Computed values

Crystal; Space group; Theory; Result
Ta4OTe9I4; C2/c; r²SCAN+rVV10; "nearest-neighbour bond length d(Ta–O) 1.97 angstrom; shortest Te–Te bond length 2.72 angstrom; nearest-neighbour bond length d(Ta–I) 2.80 angstrom; nearest-neighbour bond length d(O–Te) 2.83 angstrom"
Y3Mg3Ir2Ga; P-62m; r²SCAN; "nearest-neighbour bond length d(Mg–Ga) 2.75 angstrom; nearest-neighbour bond length d(Mg–Ir) 2.78 angstrom; nearest-neighbour bond length d(Y–Ir) 3.00 angstrom"
Ca4Ru2O9; P21/c; r²SCAN; "nearest-neighbour bond length d(Ru–O) 1.88 angstrom; nearest-neighbour bond length d(Ca–O) 2.23 angstrom"
Ba6Po5Se; C2/m; r²SCAN+rVV10; "nearest-neighbour bond length d(Ba–Se) 3.40 angstrom; nearest-neighbour bond length d(Ba–Po) 3.52 angstrom"
Mg2Ir2Ga; P4/mbm; r²SCAN; "nearest-neighbour bond length d(Ir–Ga) 2.44 angstrom; nearest-neighbour bond length d(Mg–Ir) 2.72 angstrom"
Co3Zn4; I4/mmm; r²SCAN; "shortest Co–Co bond length 2.36 angstrom; nearest-neighbour bond length d(Co–Zn) 2.55 angstrom"
Sc8PdCu2; C2/m; r²SCAN; "nearest-neighbour bond length d(Sc–Cu) 2.55 angstrom; nearest-neighbour bond length d(Sc–Pd) 2.78 angstrom"
Cs5H4Br; C2/m; r²SCAN+rVV10; "nearest-neighbour bond length d(Cs–H) 3.11 angstrom; nearest-neighbour bond length d(Cs–Br) 3.47 angstrom"
rock-salt TbAs; -; r²SCAN; nearest-neighbour bond length d(Tb–As) 2.92 angstrom
C12H12O4; C2/m; r²SCAN+rVV10; "nearest-neighbour bond length d(C–H) 1.09 angstrom; nearest-neighbour bond length d(C–O) 1.22 angstrom; shortest C–C bond length 1.47 angstrom"
Bi2Sn3S6; C2/m; r²SCAN+rVV10; "nearest-neighbour bond length d(Sn–S) 2.61 angstrom; nearest-neighbour bond length d(Bi–S) 2.66 angstrom"
RaIF; P4/nmm; r²SCAN+rVV10; "nearest-neighbour bond length d(Ra–F) 2.76 angstrom; nearest-neighbour bond length d(I–F) 3.65 angstrom"
GdYPt4Sn2; P-6m2; r²SCAN; "nearest-neighbour bond length d(Pt–Sn) 2.74 angstrom; nearest-neighbour bond length d(Y–Pt) 3.00 angstrom; nearest-neighbour bond length d(Gd–Pt) 3.01 angstrom"
KBaRu2O8; C2/m; r²SCAN; "nearest-neighbour bond length d(Ru–O) 1.74 angstrom; nearest-neighbour bond length d(Ba–O) 2.68 angstrom; nearest-neighbour bond length d(K–O) 2.80 angstrom"
FePd6Au3; P21/m; r²SCAN; "nearest-neighbour bond length d(Fe–Pd) 2.60 angstrom; shortest Pd–Pd bond length 2.68 angstrom; nearest-neighbour bond length d(Pd–Au) 2.76 angstrom"
Ba6Zn5; Immm; r²SCAN; nearest-neighbour bond length d(Ba–Zn) 3.44 angstrom
Ti3NbZn2; Cmmm; r²SCAN; "nearest-neighbour bond length d(Ti–Nb) 2.70 angstrom; nearest-neighbour bond length d(Ti–Zn) 2.75 angstrom"
NaCl-type YTe; -; r²SCAN+rVV10; nearest-neighbour bond length d(Y–Te) 3.07 angstrom
HfTa2Te6; C2/m; r²SCAN+rVV10; "nearest-neighbour bond length d(Ta–Te) 2.75 angstrom; nearest-neighbour bond length d(Hf–Te) 2.84 angstrom"
MnFe6Ga6; Immm; r²SCAN; "shortest Fe–Fe bond length 2.47 angstrom; nearest-neighbour bond length d(Fe–Ga) 2.52 angstrom; nearest-neighbour bond length d(Mn–Ga) 2.60 angstrom"
Hg5CrO6; C2/c; r²SCAN+U; "nearest-neighbour bond length d(Cr–O) 1.65 angstrom; nearest-neighbour bond length d(Hg–O) 2.04 angstrom"
Sc4O4Se3; Amm2; r²SCAN; "nearest-neighbour bond length d(Sc–O) 2.05 angstrom; shortest Se–Se bond length 2.43 angstrom; nearest-neighbour bond length d(Sc–Se) 2.83 angstrom"
K2NbSi6O15; P-1; r²SCAN; "nearest-neighbour bond length d(Si–O) 1.59 angstrom; nearest-neighbour bond length d(Nb–O) 1.99 angstrom; nearest-neighbour bond length d(K–O) 2.75 angstrom"
CsSrTaSe4; P21/m; r²SCAN+rVV10; "nearest-neighbour bond length d(Ta–Se) 2.38 angstrom; nearest-neighbour bond length d(Sr–Se) 3.15 angstrom; nearest-neighbour bond length d(Cs–Se) 3.57 angstrom"